Compound & Symmetry & Case & Functional & Remark & Result & experimental value \\
\hline
AgGaSiO₄ & #82 & - & r2SCAN meta-GGA & - & number of 4d electrons per silver atom in filled states 9.9; occupied Ag 4d band centre relative to the VBM -1.23 eV; number of 4s electrons per gallium atom in filled states 0.5; occupied Ga 4s band centre relative to the VBM -7.38 eV; number of 4p electrons per gallium atom in filled states 0.8; occupied Ga 4p band centre relative to the VBM -4.83 eV & - \\
SrAgTe₂S₄ & #121 & - & r2SCAN meta-GGA & - & C_abs/V of a small sphere in water (400–700 nm) 25 μm²/μm³; C_abs/V of a small sphere in water (700–1350 nm) 9.8 μm²/μm³ & - \\
Ti₂GaN MAX phase & - & - & phonons alone in r2SCAN, at 300 K & - & r2SCAN electron mean free path at 300 K, including any spin-orbit correction 7.6 nm; phonon-limited electrical resistivity at 300 K (r2SCAN, including any spin-orbit correction) 21.92 uOhm cm & - \\
La₄NBrCl₄ & #12 & - & r2SCAN+rVV10 & - & modulus of the bromine nuclear quadrupole coupling e²Qq/h 85.4 MHz; maximum bromine nuclear quadrupole resonance (NQR) frequency 45.8 MHz & - \\
HfTi₂Se & #63 & - & r2SCAN meta-GGA & - & shear modulus G 76.9 GPa; Young's modulus of elasticity 195 GPa; Poisson's ratio 0.27; crystal density 8.44 g/cm^3; inverse volume compressibility 138 GPa; universal anisotropic index 0.20 & - \\
Y5SnTe4 & I4/m & - & r2SCAN+rVV10 & - & electronic density of states at the Fermi level N(EF) 0.44 per eV per atom & - \\
Tl₂Au₂PuSe₄ & #12 & - & r2SCAN+rVV10 & - & number of 6s electrons per thallium atom in filled states 1.9; occupied Tl 6s band centre relative to the VBM -4.81 eV; number of 6p electrons per thallium atom in filled states 1.0; number of 5d electrons per gold atom in filled states 9.6; occupied Au 5d band centre relative to the VBM -3.88 eV; number of 6d electrons per plutonium atom in filled states 2.5 & - \\
Ca₂CuZn₃Al₄ & #115 & - & r2SCAN meta-GGA & - & spectral extent of optical hyperbolicity 0.00 eV; average imaginary part of the interband relative permittivity (800–2500 nm) 22 & - \\
Cd2(SO4)(OH)2 & C2/c & O vacancy, site 8f at 0.18 0.13 0.8 & HSE06 hybrid DFT & further charges may be stable & trap level Et − Ev (2+/0) 2.29 eV; trap depth Ec − Et (2+/0) 2.29 eV & - \\
Na₅AuO₄ & #12 & - & r2SCAN meta-GGA & - & specific heat capacity at constant volume cV (T = 298 K) 0.560 J/(g K) & - \\
FeRh4PdGa2 & P4/mmm & - & r2SCAN meta-GGA & - & mean net atomic charge of Fe from Bader analysis 0.78 e; mean net atomic charge of Rh from Bader analysis -0.45 e; mean net atomic charge of Pd from Bader analysis -0.18 e; mean net atomic charge of Ga from Bader analysis 0.59 e & - \\
Fe₂Rh & #164 & - & r2SCAN meta-GGA & - & magnetic moment on the rhodium atom 1.01 μB & - \\
TiPtSn(110)/SrBi₂O₄(100) interface, fit 2 & - & - & r2SCAN+rVV10 & - & work of separation per unit area 1.36 J m-2; d_min (film–substrate) 1.77 Å; interface dipole (ID) 2.08 eV & - \\
Ba₃Sr₂CaTe₆ & #12 & electrons in the conduction band & HSE06 + SOC & - & peak relaxation-time-normalized power factor at 300 K 10 ×10¹⁰ W/(m K² s); peak relaxation-time-normalized power factor at 600 K 27 ×10¹⁰ W/(m K² s); peak relaxation-time-normalized power factor at 900 K 46 ×10¹⁰ W/(m K² s) & - \\
Mg3In4Ga & I4/mmm & - & r2SCAN meta-GGA & - & unscreened Drude ħω_p 7.70 eV; minimum Drude plasma frequency over polarization directions 6.37 eV; lowest-energy plasmon 11.70 eV; plasmonic figure of merit −ε′/ε″ at 633 nm 2.0; solar absorptance of an opaque sample 12 %; daylight transmission at 10 nm thickness 14 % & - \\
Ba₄Sb₂O & #107 & - & r2SCAN+rVV10 and r2SCAN & - & dominant Raman mode frequency 76 1/cm; Raman peak area percent (strongest line) 24; scattering efficiency of the strongest Raman line 790 ×10⁻⁹ per cm per sr; Raman scattering efficiency dS/dΩ summed over all modes 3300 ×10⁻⁹ per cm per sr; average electronic permittivity εel 7.94 & - \\
TaNiIrZn & #119 & - & r2SCAN meta-GGA & - & modulus of the nickel nuclear quadrupole coupling e²Qq/h 19.7 MHz; maximum nickel nuclear quadrupole resonance (NQR) frequency 9.87 MHz; principal EFG component Vzz at the Zn site 1.50 ×10²¹ V/m²; η of the EFG at Zn 0.00; modulus of the zinc nuclear quadrupole coupling e²Qq/h 4.42 MHz; maximum zinc nuclear quadrupole resonance (NQR) frequency 1.33 MHz & - \\
C₄H₈CuN₂O₆ & #14 & - & r2SCAN+rVV10 & - & elastic modulus c11 22.3 GPa; elastic modulus c12 11.9 GPa; elastic modulus c13 15.7 GPa; elastic modulus c22 35.7 GPa; elastic modulus c23 23.7 GPa; elastic modulus c33 45.8 GPa & - \\
BaSbO2I & Cmcm & 121Sb Mössbauer spectrum & r2SCAN+rVV10 & - & Sb Mössbauer isomer shift with respect to InSb -3.58 mm/s; eQV_zz(Sb) 11.42 mm/s; principal EFG component Vzz at the Sb site -26.1 ×10²¹ V/m²; η of the EFG at Sb 0.31 & - \\
K₆Zn₃F₁₄ & #143 & - & r2SCAN meta-GGA & - & formation energy -2.58 eV atom⁻¹ & - \\
MgScPt & #107 & - & r2SCAN meta-GGA & without LO-TO splitting & highest phonon wavenumber at q = 0 (without LO–TO splitting) 335 1/cm & - \\
SnS & #2 & hole transport & r2SCAN + SOC & The undoped crystal's own electrons and holes change the coefficient by 10 μV/K or more up to 10¹⁸ per cm³ at 900 K, and the second set's often at heavier doping and lower temperature too. Those values hang on the gap, and on giving electrons and holes the same relaxation time. r2SCAN usually makes a gap too narrow. HSE06 gives these bands a gap of 0.99 eV & thermopower at 600 K for a doping level of 1e+18 cm⁻³ 541 uV/K; thermopower at 600 K for a doping level of 1e+19 cm⁻³ 347 uV/K; thermopower at 600 K for a doping level of 1e+20 cm⁻³ 172 uV/K; thermopower at 600 K for a doping level of 1e+21 cm⁻³ 55 uV/K & - \\
BaCaNiF₆ & #163 & - & r2SCAN+U & - & magnetic moment per atom 0.22 Bohr magnetons per atom & - \\
SrRuSbO₆ & #149 & - & r2SCAN meta-GGA & - & specific heat capacity at constant volume cV (T = 298 K) 0.414 J/(g K) & - \\
CaAlB₃O₇ & #67 & - & DD-r2SCANH & - & energy by which the lowest direct gap exceeds the band gap with the DD-r2SCANH functional 0.00 eV & - \\
YSc₂InN₄ & #123 & (001) biaxial strain, ε = +1% & r2SCAN meta-GGA & - & wavenumber of the lowest-lying optical phonon at the Brillouin zone centre (negative if imaginary) 75.60 1/cm & - \\
wurtzite GaAs & - & - & r2SCAN meta-GGA & - & theoretical minimum direct band gap 0.941 eV & GaAs (F-43m): band gap = 1.5 eV (0 K) \\
Cs3GdSb2O6 & P-3m1 & - & r2SCAN meta-GGA & - & ΔE_hull 0.0 meV per atom; energy of cohesion 4.46 eV atom⁻¹; crystal density 5.49 g/cm^3; formation energy per atom including spin-orbit coupling -2.104 eV atom⁻¹ & - \\
Rb₂MnFeCl₆ & #71 & - & r2SCAN+U+rVV10 shifted to the HSE06 gap & - & long-wavelength limit of the optical refractive index n∞ 1.79; clamped-ion dielectric permittivity ε(∞) 3.19; real refractive index (589 nm) 1.82; Abbe number 33; E_onset (direct absorption, α = 1/μm) 4.37 eV; theoretical optical absorption onset relative to Eg 0.79 eV & - \\
Ra2CaO3 & P-3m1 & - & r2SCAN meta-GGA & - & bulk elastic modulus 76 GPa & - \\
Ge₃N₂ & #166 & - & r2SCAN meta-GGA & - & formation energy 0.59 eV atom⁻¹ & - \\
La₂AuAl₃ & #194 & - & r2SCAN meta-GGA & - & ε″ (interband, 3 eV) 15; ε″ (interband, 5 eV) 8.3 & - \\